TiNbMo14 [Cmmm] by DFT (PBEsol) → atomic volume 15.5 A^3/atom